Simulation summary

Q: What does an optimally tuned hybrid with spin-orbit coupling give for monoclinic Pb2Nb2O15Se4 (C2/c) (on the r2SCAN structure)?
A: The theoretical smallest direct band-gap energy E_g,dir is 4.51 eV.

Task: estimate the r2SCAN shifted to the HSE06 gap result for trigonal NpAlAcO6 (P312).
Answer: refractive index perpendicular to the c axis at 589 nm 2.07 and refractive index along the c axis at 589 nm 1.97

Q: What does r2SCAN meta-GGA give for orthorhombic indium oxyfluoride (InOF) (Fddd)?
A: The r²SCAN energy gap without spin-orbit interaction is 2.14 eV.

Task: estimate the r2SCAN+rVV10 result for trigonal ZnLi2Se2 (P3m1).
Answer: 3d-projected electron count per Zn site in the occupied bands 10, VBM-referenced center of mass of the occupied Zn 3d partial DOS -6.44 eV, 4p-projected electron count per Se site in the occupied bands 5.3 and VBM-referenced center of mass of the occupied Se 4p partial DOS -1.99 eV